PtAlSi in Pnma; DFT (PBE); cell volume (12 atoms): 199.7 Å³